Calculated properties

GGA-PBEsol run on PdPtSe2 (Pmmm) finished: cell volume V (Z = 1) = 85.42 Å³, volume per atom = 21.36 Å³
GGA-PBEsol run on Zn2SSe (R-3m) finished: volume of the conventional unit cell (hexagonal axes) = 408.5 Å³, number of atoms in the cell = 24, volume per atom = 17.02 Å³
LDA run on Pb4SnSSe4 (R3m) finished: cell volume (hexagonal axes, 30 atoms) = 815.4 Å³, volume per atom = 27.18 Å³
r²SCAN run on Y3IrO6 (R-3) finished: unit cell volume (hexagonal axes) = 809.4 Å³, number of formula units Z = 6
MACE-MPA-0 (machine-learned potential) run on CaLa2Nb2O9 (I4/mmm) finished: cell volume = 402.1 Å³, number of formula units Z = 2
AM05 run on Zn2SO (P-4m2) finished: unit cell volume = 61.14 Å³, number of atoms in the cell = 4
PET-OMat-S (machine-learned potential) run on delafossite PdCoO2 (R-3m) finished: conventional cell volume (hexagonal axes, 12 atoms) = 126.1 Å³
r2SCANh run on V7SiO20 (P1) finished: cell volume V (Z = 2) = 767.2 Å³